First-principles data

When trigonal hafnium titanium indium nitride HfTiInN (P-3m1) is calculated with r2SCAN+rVV10, the cell volume V is 123.4 Å³ and the number of formula units Z is 2.